## MnAgZn3 in Cmcm, #63
DFT-r2SCAN results
volume of the unit cell: 297.2 Å³
number of atoms in the cell: 20
volume per atom: 14.86 Å³

## RuPtCoNi5 in P4/mmm, #123
r²SCAN+rVV10 results
volume of the unit cell: 93.36 Å³
number of atoms in the cell: 8